{"compound": "Heusler Co2TiSi", "method": "vdW-DF-cx", "volume of the conventional unit cell [Å³]": 184.8, "number of formula units Z": 4}
{"compound": "NiPt2Se6", "space_group": "R-3, no. 148", "method": "r2SCAN+rVV10", "volume of the conventional unit cell (hexagonal axes, 27 atoms) [Å³]": 537.4}
{"compound": "Al4ZrSiO10", "space_group": "Amm2, no. 38", "method": "MACE-MPA-0+D3(BJ) (machine-learned potential)", "volume of the conventional unit cell [Å³]": 330.3, "number of atoms in the cell": 32}
{"compound": "La3LuTe2SeS", "space_group": "Pm, no. 6", "method": "MACE-MPA-0 (machine-learned potential)", "volume of the conventional unit cell [Å³]": 229.8, "number of formula units Z": 1}